* SbSeTb2 in #59: r²SCAN+rVV10 (remark: 100% if the elements aren't told apart) share of the equilibrium shape on its main form of face 66 %